We ran LDA on ZrRhSi (space group Pnma) and found that its conventional cell volume is 185.0 Å³ and its number of atoms in the cell is 12.